formula; space group; method; remark; result
Cl4CsTi; P4/mbm; r²SCAN+U+rVV10; the magnetic order is undecided; total magnetic moment 1.00 μB/formula unit
alpha-molybdenum monoboride; -; PBEsol; -; total spin moment 0.00 μB per formula unit
Ge6In14PdS28; P1; r²SCANh; -; net magnetic moment 0.00 μB/formula unit
Cs10Fe2O3Se5; P-3m1; r²SCAN+rVV10; -; total moment μ_tot 0.00 μB per formula unit
Ba2MgO9SrTa2; P3m1; r2SCAN; -; total magnetic moment 0.00 μB per formula unit
K2SiAs2; Ibam; r²SCAN+rVV10; -; net moment per formula unit 0.00 μB
Ba3ScRhAsO4; P4/nmm; r²SCAN+rVV10; -; magnetic moment 0.00 μB per formula unit
Ge4Ir4Nb2TaV; Pmm2; r2SCAN; -; total spin moment 0.00 μB per formula unit
KLaMgMoO6; F-43m; r2SCAN; -; net moment per formula unit 0.00 μB
Br3Ca2F; Pnma; vdW-DF3-opt2; -; total magnetic moment per formula unit 0.00 μB
AlFeMnRu; F-43m; r2SCAN; -; total magnetic moment per formula unit 0.00 μ_B
Bi2GdPt2Y; R3m; LAK; another spin order may be lower; net moment per formula unit 7.00 μB
F6RbRe; R-3m; PBEsol; -; net magnetic moment 2.0 μB per formula unit
Nd2NiPbSb; Pmm2; PBE; 4f moments left out; total magnetic moment 0.00 μB/formula unit
MgGa(HAsO4)(AsO4)·2H2O; P21; r²SCAN+rVV10; -; total spin moment 0.00 μB/formula unit
Cs2GeI6Sn; Amm2; r²SCAN+rVV10; -; net moment per formula unit 0.00 μB
Si2SnY6; Immm; r2SCAN; -; magnetic moment 0.19 μB/formula unit
CuFe5Ni4; P-1; r2SCAN; -; net moment 17.22 μB/formula unit
FeSeTe; P213; r²SCAN+rVV10; -; magnetic moment 0.00 μB per formula unit
KNa2BP2; I4/mmm; r²SCAN+rVV10; -; net magnetic moment 0.00 μB per formula unit
Bi3S6Sc; R-3; r2SCAN; -; net magnetic moment 0.00 μB per formula unit
VF2; Pnma; r²SCAN+U; -; total magnetic moment per formula unit 0.00 μB
CaMn2Ni; C2/m; PBE; -; total spin moment per formula unit 0.00 μB
LiAlF4; Pnc2; r2SCAN; -; magnetic moment 0.00 μB per formula unit